DFT results

Formula, Symmetry, Theory, Result
Sc6NiCu, I4/mmm, r2SCAN meta-GGA, minimum Sc–Cu interatomic distance 2.76 angstrom; minimum Sc–Ni interatomic distance 2.76 angstrom; minimum Sc–Sc interatomic distance 3.11 angstrom
strontium copper silicide (SrCu5Si2), #71, r2SCAN meta-GGA, minimum Cu–Si interatomic distance 2.28 angstrom; minimum Sr–Si interatomic distance 3.12 angstrom
calcium copper fluoride (CaCu2F11), #140, r2SCAN meta-GGA, minimum Cu–F interatomic distance 1.75 angstrom; minimum F–F interatomic distance 1.80 angstrom; minimum Ca–F interatomic distance 2.34 angstrom
Fe-Ir-Zn compound Fe14IrZn, #65, r2SCAN meta-GGA, minimum Fe–Fe interatomic distance 2.45 angstrom; minimum Fe–Ir interatomic distance 2.51 angstrom; minimum Fe–Zn interatomic distance 2.51 angstrom
TlSnBr2F, #11, r²SCAN+rVV10, minimum Sn–F interatomic distance 2.05 angstrom; minimum Tl–F interatomic distance 2.82 angstrom; minimum Sn–Br interatomic distance 2.94 angstrom
C7H6Cl2N4, P21/c, r²SCAN+rVV10, minimum C–H interatomic distance 1.09 angstrom; minimum C–N interatomic distance 1.30 angstrom; minimum N–N interatomic distance 1.34 angstrom; minimum C–C interatomic distance 1.37 angstrom; minimum C–Cl interatomic distance 1.72 angstrom
K2MgSi4O10, P-1, r2SCAN meta-GGA, minimum Si–O interatomic distance 1.57 angstrom; minimum Mg–O interatomic distance 1.96 angstrom; minimum K–O interatomic distance 2.59 angstrom
potassium lead yttrium chloride (KPbYCl6), #163, r²SCAN+rVV10, minimum Y–Cl interatomic distance 2.64 angstrom; minimum Pb–Cl interatomic distance 2.89 angstrom; minimum K–Cl interatomic distance 3.10 angstrom